DFT results

MoAg [Cmmm, orthorhombic] / PBEsol / unit cell volume 62.80 Å³ / number of formula units Z 2
La2Be2O5 [C2/c, monoclinic] / PBEsol / unit cell volume 404.3 Å³ / number of formula units Z 4 / volume per atom 11.23 Å³
CsAsO3 [Pmmn, orthorhombic] / r²SCAN / unit cell volume 197.5 Å³ / number of atoms in the cell 10 / volume per atom 19.75 Å³
Ca3WO6 [R-3] / PBEsol / unit cell volume (hexagonal axes) 826.3 Å³ / number of atoms in the cell 60
Al5PAs4 [R3m, rhombohedral] / PBEsol / unit cell volume (hexagonal axes) 672.4 Å³ / number of formula units Z 3
Sn6S [P-31c] / r2SCAN+rVV10 / unit cell volume 356.9 Å³ / number of atoms in the cell 14
monoclinic MoO2 [P21/c] / revPBE / unit cell volume (12 atoms) 135.7 Å³ / volume per atom 11.31 Å³
MgZn2O3 [P3m1, trigonal] / PBEsol / unit cell volume (6 atoms) 71.12 Å³